DFT results

Formula; Space group; System; Functional; Result
ZrIr2Co; P4/mmm; -3.6% biaxial strain in the (100) plane; mBEEF; "electronic density of states near the Fermi level (within about 0.2 eV) 0.742 states/eV per atom; Fermi-surface average of vF 4.375 10⁵ m/s; strain energy per atom 59.67 meV/atom; average in-plane stress (tensile positive) -19.38 GPa"
V₀.₇₅Cr₀.₂₅B₂; P6/mmm, no. 191; disordered solid solution; r²SCAN; cell volume per atom 8 Å^3/atom